First-principles data

[rVV10] C20H8S2 (space group P21/c): unit-cell volume (Z = 2) = 629.4 Å³
[PBE+U] ZnFeCoO4 (space group P4122): conventional cell volume (Z = 4) = 290.6 Å³
[r²SCAN] Sr2NiAu3Zn4 (space group Amm2): unit cell volume (Z = 2) = 407.2 Å³, volume per atom = 20.36 Å³
[DFT-LDA] ZnSc4As4S (space group R3m): conventional cell volume (hexagonal axes, Z = 3) = 755.5 Å³
[r²SCAN] SrAu (space group R-3m): unit cell volume (hexagonal axes, Z = 6) = 434.4 Å³
[r²SCAN] GaAl3P4 (space group Cm): cell volume = 326.9 Å³, number of atoms in the cell = 16, volume per atom = 20.43 Å³
[r²SCAN] Ca4PdZn (space group P4/mmm): unit cell volume (6 atoms) = 175.0 Å³, volume per atom = 29.17 Å³
[r²SCAN] yttrium fluoroselenide (YSeF) (space group P42/mmc): volume of the unit cell = 142.7 Å³, number of formula units Z = 2, volume per atom = 23.78 Å³
[rev-vdW-DF2] SnGe3Se4 (space group Pm-3m): conventional cell volume = 189.4 Å³, number of formula units Z = 1
[r²SCAN] cubic perovskite calcium ferrate(IV): unit cell volume = 52.54 Å³, number of formula units Z = 1
[EAM (force field)] TiW (space group Cmmm): unit-cell volume = 67.16 Å³, number of formula units Z = 2, volume per atom = 16.79 Å³
[r²SCAN] Rb3(SeO4)F (space group P-43m): unit cell volume (9 atoms) = 191.1 Å³, volume per atom = 21.23 Å³